Calculated properties

compound & symmetry & functional & result \\
\hline
SrGeTeO$_{6}$ & P312 & r²SCAN+D3(BJ)-ATM & unit cell volume 120.5 Å³; number of formula units Z 1 \\
MnF$_{4}$ & P-1 & HSE06 & cell volume V 508.8 Å³; number of formula units Z 8 \\
BaSn$_{3}$ & P6$_{3}$/mmc & r2SCAN & unit cell volume 260.2 Å³; number of formula units Z 2 \\
CdGaAsS & R3m & HISS & unit-cell volume (hexagonal axes) 283.1 Å³; number of atoms in the cell 12; volume per atom 23.59 Å³ \\
Cs$_{6}$AtBr$_{5}$ & C2/m & r²SCAN+rVV10 & conventional cell volume 1179 Å³; number of formula units Z 2 \\
Fe4CoAl & P4/mmm & r2SCAN & unit-cell volume (Z = 1) 71.28 Å³ \\
MgPtPdSn & F-43m & SevenNet-l3i5 (machine-learned potential) & cell volume V (Z = 4) 275.3 Å³ \\
HoFeC & P4$_{2}$/mmc & r2SCAN & conventional cell volume 93.54 Å³; number of atoms in the cell 6 \\
Nb4Rh4Ga2BiSb & I-4 & r2SCAN & conventional cell volume 452.8 Å³; number of formula units Z 2; volume per atom 18.87 Å³ \\
Ta$_{3}$Ru$_{5}$B$_{2}$ & P4/mbm & r²SCAN+rVV10 & unit cell volume (20 atoms) 262.4 Å³ \\
Nb2PAsS6 & Cm & PBE+D3(BJ) & cell volume V 391.7 Å³; number of atoms in the cell 20 \\
Al4AsS3 & I4/mmm & HSE06 & unit cell volume 275.2 Å³; number of atoms in the cell 16 \\